DFT results

Na3TmHg2Pb2 [Pn-3m, cubic]
functional: PBEsol, quasi-harmonic to first order, at constant pressure, with the electrons' part, if any
heat capacity at constant pressure at 300 K by PBEsol: 204.0 J/(mol K)

BaIrIn4 [Pmma, orthorhombic]
functional: PBEsol, quasi-harmonic to first order, at constant pressure, with the electrons' part, if any
heat capacity at constant pressure at 300 K by PBEsol: 150.6 J/(mol K)